Formula	Symmetry	Theory	Result
Sr3MgRh3	No. 63	r2SCAN meta-GGA	elastic constant (C44) 23.5 GPa; elastic constant (C55) 26.9 GPa; elastic constant (C66) 28.6 GPa
Pd3Cu2Au4	No. 12	r2SCAN meta-GGA	elastic constant (C11) 204 GPa; elastic constant (C12) 147 GPa; elastic constant (C13) 147 GPa; elastic constant (C22) 203 GPa; elastic constant (C23) 151 GPa; elastic constant (C33) 190 GPa
VW2Mo2	No. 12	r2SCAN meta-GGA	elastic constant (C46) -27.1 GPa
SnAs2Se4	No. 166	r2SCAN+rVV10	elastic constant (C11) 98.4 GPa; elastic constant (C12) 34.7 GPa; elastic constant (C13) 24.7 GPa; elastic constant (C33) 44.9 GPa; elastic constant (C44) 26.6 GPa; elastic constant (C14) 10.6 GPa
ScHf2ZrP4	No. 10	r2SCAN meta-GGA	elastic constant (C11) 240 GPa; elastic constant (C12) 68.9 GPa; elastic constant (C13) 97.6 GPa; elastic constant (C22) 241 GPa; elastic constant (C23) 97.7 GPa; elastic constant (C33) 212 GPa
Ti2Rh3Sn2	No. 160	r2SCAN meta-GGA	elastic constant (C11) 229 GPa; elastic constant (C12) 174 GPa; elastic constant (C13) 121 GPa; elastic constant (C33) 257 GPa; elastic constant (C44) 42.6 GPa; elastic constant (C14) -32.3 GPa
Sc3Ni4Al2	No. 12	r2SCAN meta-GGA	elastic constant (C11) 110 GPa; elastic constant (C12) 83.9 GPa; elastic constant (C13) 91.8 GPa; elastic constant (C22) 189 GPa; elastic constant (C23) 97.3 GPa; elastic constant (C33) 179 GPa
Ag2MnTeO6	No. 146	r2SCAN+U	elastic constant (C15) 1.2 GPa
W3B2	P4/mbm	r2SCAN meta-GGA	elastic constant (C11) 614 GPa; elastic constant (C12) 200 GPa; elastic constant (C13) 241 GPa; elastic constant (C33) 560 GPa; elastic constant (C44) 228 GPa; elastic constant (C66) 162 GPa
Pd6Cu5In	No. 65	r2SCAN meta-GGA	elastic constant (C44) 94.7 GPa; elastic constant (C55) 97.3 GPa; elastic constant (C66) 20.2 GPa
In3BiTe	P21/m	r2SCAN+rVV10	elastic constant (C11) 34.8 GPa; elastic constant (C12) 17.6 GPa; elastic constant (C13) 8.2 GPa; elastic constant (C22) 43.3 GPa; elastic constant (C23) 15.9 GPa; elastic constant (C33) 49.6 GPa